DFT results

* BeCa2P4Zn3 in P21/m, no. 11, (001) surface: DFT (r2SCAN) surface ionisation energy 4.69 eV
* SnTe3Zr in Pnma, no. 62, (103) surface: DFT (r2SCAN) surface formation energy 0.09 J/m^2
* Cu4Ge2La3 in C2/m, no. 12: DFT (r2SCAN) (remark: metallic, and in good metals electrons carry most of the heat) bulk modulus divided by modulus of rigidity 2.24, speed of longitudinal sound waves 4.24 km s⁻¹, transverse elastic wave velocity v_t 2.24 km s⁻¹, mean sound speed 2.51 km s⁻¹, Debye temp. 268 K, minimum lattice contribution to the thermal conductivity 0.62 W/(m K)
* AlCo2Si2 in P-3m1, no. 164, (0001)-plane biaxial strain: +2%: DFT (r2SCAN) density of states N(E) averaged over approximately E_F ± 0.2 eV 0.314 states/eV per atom, strain energy 11.25 meV/atom, mean in-plane stress (negative in compression) 7.178 GPa